DFT results

Calculations on NbNiSi (Cmcm, No. 63) with DFT-r2SCAN yield a cell volume V of 312.2 Å³ and a number of formula units Z of 8.
Calculations on NbMo₂S₃Se₃ (P3m1, No. 156) with r2SCAN+D3(BJ) yield a cell volume V (9 atoms) of 175.6 Å³.